{"compound": "monolayer h-BN contacted by Rh (100)", "method": "r2SCAN+rVV10", "unrelaxed work of separation [J/m²]": 0.620, "spacing [Å]": 2.891, "work function of the contact [eV]": 5.208, "change of vacuum level on adding the sheet [eV]": -1.287}
{"compound": "NiPd5", "space_group": "P-3m1", "method": "r²SCAN", "magnetic moment [μB per atom]": 0.46}
{"compound": "BaV2O5", "space_group": "Pmmn", "method": "r2SCAN+U and HSE06", "static dielectric constant": 9.5}
{"compound": "TiTaSi", "space_group": "P4/nmm", "system": "(100) surface, 10.7 Å film", "method": "r2SCAN+SOC", "density of states within about 0.2 eV of the Fermi level [states/eV per atom]": 0.752}
{"compound": "Ti6NbMo2", "space_group": "P-3m1", "method": "r²SCAN", "shear modulus [GPa]": 37.1, "Young's modulus [GPa]": 102, "Poisson ratio": 0.38, "density [g/cm³]": 6.31, "hydrostatic bulk modulus [GPa]": 139, "universal anisotropy index": 0.78}
{"compound": "RbSc(SeO3)(SeO4)", "space_group": "R-3m", "method": "r²SCAN", "remark": "has imaginary modes", "most imaginary phonon frequency [cm-1]": -49, "highest phonon frequency [cm-1]": 981, "highest longitudinal phonon frequency at gamma [cm-1]": 981}
{"compound": "GdGaO2", "space_group": "C2/m", "method": "r²SCAN", "formation energy [eV per atom]": -2.73}
{"compound": "ZnIn2SnAs4", "space_group": "I-42m", "method": "r2SCAN+rVV10", "remark": "without LO-TO splitting", "highest zone-center phonon [cm⁻¹]": 236}
{"compound": "Fr2HfTe3O12", "space_group": "R-3m", "method": "r²SCAN", "electron effective mass [electron masses]": 0.41}
{"compound": "Na3InCl6", "space_group": "R3", "system": "at 4 GPa", "method": "r²SCAN", "volume [Å³ per atom]": 22.2}
{"compound": "Mg2Rh4AlGe", "space_group": "P4/mmm", "method": "r²SCAN", "plasma energy [eV]": 4.7, "root mean square Fermi speed [×10⁶ m/s]": 0.79, "states of both spins at Fermi level [per eV per atom]": 0.19, "electron phonon coupling lambda": 0.06, "transport electron phonon coupling": 0.08, "phonon energy below which half of the transport coupling lies [meV]": 20}
{"compound": "CaPb2WO6", "space_group": "C2/m", "method": "OFR2", "volume [Å³ per atom]": 14.1}
{"compound": "amorphous Hf22.8Ti9.2Zn2O66", "method": "r2SCAN+rVV10", "remark": "a learned potential made the glass", "electronic dielectric constant": 4.60, "static dielectric constant": 21.2}
{"compound": "TaTiNb5Pd", "space_group": "Immm", "system": "+2.4% uniaxial strain along [100]", "method": "PET-MAD-S 1.6 (machine-learned potential)", "volume [Å³ per atom]": 17.5}
{"compound": "CuGeON", "space_group": "Pmc21", "system": "conduction-band electrons", "method": "r2SCAN + spin-orbit coupling", "Seebeck coefficient at 900 K (doping 1e+18 per cm³) [μV/K]": -554, "Seebeck coefficient at 900 K (doping 1e+19 per cm³) [μV/K]": -362, "Seebeck coefficient at 900 K (doping 1e+20 per cm³) [μV/K]": -178}
{"compound": "MgIn2Sn6", "space_group": "C2/m", "method": "r²SCAN", "formation energy [eV per atom]": 0.02}
{"compound": "In4Al3AsSb6", "space_group": "Cm", "system": "neutral vacant In site (site 2 of 4), pure-element reservoirs, 42-atom supercell", "method": "r²SCAN", "remark": "doubtful: it includes the strain energy of another functional's geometry", "formation energy [eV]": 2.51}
{"compound": "amorphous Hf25.7Ti4Si3.7O66.7", "method": "r2SCAN+rVV10", "remark": "a learned potential made the glass", "mean Born charge (Hf) [e]": 5.02, "mean Born charge (O) [e]": -2.40, "mean Born charge (Si) [e]": 3.62, "mean Born charge (Ti) [e]": 4.56}
{"compound": "CaCrP4O12", "space_group": "C2/c", "method": "r2SCAN+U", "magnetic moment [μB per atom]": 0.22}
{"compound": "SiBCP", "space_group": "P3m1", "method": "HSE", "calculated band gap [eV]": 1.48}
{"compound": "Sr4RhTi3O12", "space_group": "C2/m", "method": "r²SCAN", "magnetic moment [μB per atom]": 0.05}
{"compound": "Fe4Pt5Pd", "space_group": "P4/mmm", "system": "Ni substituting for Fe (site 2 of 2), 25% Ni", "method": "PBEsol+DMFT", "largest lasting moment of a d shell in the paramagnet [μB]": 2.697, "largest instantaneous moment of a d shell [μB]": 2.897}
{"compound": "La5Pt2O12", "space_group": "C2/m", "method": "r²SCAN", "log moment slope with log volume": 0.05, "hydrostatic bulk modulus [GPa]": 136}
{"compound": "CaMg6ZnO8", "space_group": "P4/mmm", "method": "r2SCAN shifted to the HSE06 gap", "refractive index at 589 nm (across c)": 1.79, "refractive index at 589 nm (along c)": 1.78}
{"compound": "FeIr2Rh2", "space_group": "Cm", "method": "PET-OMat-S (machine-learned potential)", "remark": "not the ground state", "bulk modulus [GPa]": 227}
{"compound": "HfCuGa", "space_group": "P63/mmc", "method": "GGA-PBEsol", "volume [Å³ per atom]": 15.7}
{"compound": "interface between Ca2In and AlN (000-1)", "method": "r2SCAN with HSE06 band edges", "remark": "this method failed its lab check", "electron barrier [eV]": 2.79, "hole barrier [eV]": 2.82}
{"compound": "amorphous ZrSiO4", "system": "interstitial Cl, average over sites", "method": "HSE", "remark": "this method failed its lab check; a learned potential made the glass", "effective correlation energy U (charge 0) [eV]": -0.82}
{"compound": "K4NiPdSe4", "space_group": "C2/m", "method": "GW (G₀W₀@r2SCAN)", "calculated smallest direct gap [eV]": 1.736}
{"compound": "U2Se3S", "space_group": "C2/m", "method": "r2SCAN+rVV10 shifted to the HSE06 gap", "calculated onset above band gap [eV]": 0.25, "onset of direct absorption at 10 per μm [eV]": 2.07, "efficiency of an ideal solar cell 0.5 μm thick by direct absorption [%]": 18.3}
{"compound": "L12 TaCo3", "system": "(221) surface plane", "method": "r²SCAN", "surface energy [J/m²]": 2.86}
{"compound": "BaNi3Si2", "space_group": "P63/mmc", "method": "r²SCAN", "bulk modulus [GPa]": 98}